Calculated properties

monoclinic AgAuF<sub>6</sub> in P2<sub>1</sub>/c | r2SCAN+rVV10 | volume of the unit cell: 242.6 Å³ | number of atoms in the cell: 16